| crystal | space group | functional | remark | net magnetic moment [μB per formula unit] |
|---|---|---|---|---|
| orthorhombic Mo2V2O11 | Pmmn | r²SCAN+rVV10 | - | 0.00 |
| monoclinic Bi3PbPt2 | Pm | r²SCAN | - | 0.00 |
| YRu2 | Fd-3m | r²SCAN | the magnetic order is undecided | 0.32 |
| rhombohedral CdSb8As | R-3m | r²SCAN+rVV10 | - | 0.00 |
| tetragonal Na3BH4 | I-4m2 | r²SCAN | - | 0.00 |
| monoclinic BaSiBi2 | C2/c | r²SCAN | - | 0.00 |
| hexagonal W5B6 | P6_3/mmc | r²SCAN | - | 0.00 |
| AlScO3 perovskite | Pnma | SCAN | - | 0.00 |